TlMnFeS3 (P-1, #2) / r²SCAN / modulus of the Mn atomic spin moment with SO coupling 3.90 Bohr magnetons / modulus of the Fe atomic spin moment with SO coupling 3.24 Bohr magnetons
MnSn2S4 (Cmmm) / r²SCAN / modulus of the Mn atomic spin moment with SO coupling 4.18 Bohr magnetons
La21Mn8C12Bi7 (Fm-3m, #225) / r²SCAN / modulus of the Mn atomic spin moment with SO coupling 2.52 Bohr magnetons
HfNbMn (Imma, #74) / r²SCAN / modulus of the Mn atomic spin moment with SO coupling 2.96 Bohr magnetons
Fe3RhIr6 (P21/m, #11) / r²SCAN / modulus of the Rh atomic spin moment with SO coupling 0.18 Bohr magnetons
K3Tl3OsO8 (C2/m) / r²SCAN / modulus of the Os atomic spin moment with SO coupling 0.86 Bohr magnetons
K3Pu3GeS8 (R-3m) / r2SCAN+rVV10 / modulus of the Pu atomic spin moment with SO coupling 4.16 Bohr magnetons / total spin magnetic moment with spin-orbit coupling 12.57 μB per formula unit
NpSnCl6 (R-3) / r2SCAN+rVV10 / modulus of the Np atomic spin moment with SO coupling 2.73 Bohr magnetons / total spin magnetic moment with spin-orbit coupling 2.87 μB per formula unit